formula	space group	method	result
NiAuAgIn2	#156	DFT-r2SCAN	conventional cell volume (5 atoms) 95.18 Å³; volume per atom 19.04 Å³
BeCdZnS3	#8	DFT-PBEsol	conventional cell volume (12 atoms) 226.6 Å³
BaTa2P2	#139	DFT (LDA)	conventional cell volume 209.2 Å³; number of atoms in the cell 10; volume per atom 20.92 Å³
germanium(II) telluride	#139	DFT (LDA)	conventional cell volume 202.8 Å³; number of atoms in the cell 8
CaSnS2	#123	DFT-PBEsol	conventional cell volume (Z = 1) 92.51 Å³
C6H5BrN2	P-1	rVV10	conventional cell volume (28 atoms) 338.9 Å³
LiBa2NbO6	Fm-3m	SOGGA	conventional cell volume (Z = 4) 535.6 Å³; volume per atom 13.39 Å³
CdAlInSeTe3	#1	DFT-r2SCAN	conventional cell volume (7 atoms) 229.3 Å³